Simulation summary

rhombohedral Li2Y2MgZr3N7 (R3m) / r²SCAN / unit cell volume (hexagonal axes, 45 atoms) 534.1 Å³ / volume per atom 11.87 Å³
tetragonal YAgBi2 (P4/nmm) / r²SCAN+rVV10 / unit cell volume 207.6 Å³ / number of atoms in the cell 8 / volume per atom 25.95 Å³